Formula & Symmetry & Functional & Remark & Result \\
\hline
Ru6PbGe & P-6m2 & r2SCAN & another spin order may be lower & net magnetic moment 4.84 μB per formula unit \\
GeSb$_2$Se$_5$ & C2/m, No. 12 & r2SCAN+rVV10 & - & total magnetic moment per formula unit 0.00 Bohr magnetons \\
KBiO$_3$ & R$\bar{3}$c, No. 167 & r2SCAN & - & magnetic moment 0.00 μB per formula unit \\
LiAlNb$_2$TeSe$_3$Cl$_3$ & R3, No. 146 & optB86b-vdW & - & magnetic moment 0.00 μB per formula unit \\
KTl$_3$Cr$_2$V$_2$F$_{12}$ & P$\bar{4}$m2, No. 115 & r2SCAN & - & total magnetic moment per formula unit 0.00 Bohr magnetons \\
NH$_3$OF$_4$ & R3, No. 146 & rev-vdW-DF2 & - & total spin moment per formula unit 0.00 μB \\
ScRh$_3$Ir$_2$ & R$\bar{3}$m, No. 166 & r2SCAN & - & total spin moment 0.00 μB per formula unit \\
NiTi & I4/mmm & PBEsol & - & net magnetic moment 0.02 μB per formula unit \\
AgZn2InPo4 & I-42m & HSE06 & - & total magnetic moment per formula unit 0.00 Bohr magnetons \\
BiSe & Cmcm, No. 63 & r2SCAN+D4 & - & total magnetic moment per formula unit 0.00 μB \\
Na$_2$BaW$_2$O$_8$ & R$\bar{3}$, No. 148 & r2SCAN & - & net moment 0.00 μB/formula unit \\
Y$_2$Ga & Pmmn, No. 59 & r2SCAN & - & total magnetic moment 0.89 μB per formula unit \\
Na$_3$WO$_3$F$_3$ & R3, No. 146 & HSE06 & - & total magnetic moment per formula unit 0.00 μB \\
Ga$_5$P$_3$Se$_3$ & Pmm2, No. 25 & r2SCAN+rVV10 & - & total magnetic moment 0.00 μB per formula unit \\
MnZnOS & P3m1, No. 156 & HSE03 & another spin order may be lower & magnetic moment 5.0 μB per formula unit \\
η-Fe$_2$C & - & PBEsol & - & total spin moment 2.98 μB per formula unit \\
Cu$_3$PSe$_2$S$_2$ & Pc, No. 7 & r2SCAN & - & total spin moment 0.00 μB/formula unit \\
FePt2Cu & Cmmm & r2SCAN & - & total magnetic moment per formula unit 0.00 μB \\
La2Ir2Zn & P4/mbm & r2SCAN & - & total magnetic moment per formula unit 0.00 Bohr magnetons \\
CrIr$_2$Ag & P4/mmm, No. 123 & r2SCAN & - & total magnetic moment 0.58 μB/formula unit \\
Mo2 O36 Ru1 Sc17 Ta1 & P1 & r2SCAN & the magnetic order is undecided & magnetic moment 4.00 μB per formula unit \\
La$_2$FeAlO$_6$ & P4/mmm, No. 123 & PBE+U & another spin order may be lower & magnetic moment per formula unit 4.93 μB \\
Zr$_3$Co$_3$Zn$_2$Hg & Amm2, No. 38 & HISS & another spin order may be lower & magnetic moment 3.72 μB per formula unit \\
MgMnF$_6$ & Fm$\bar{3}$m, No. 225 & PBE & - & total magnetic moment 0.00 μB/formula unit \\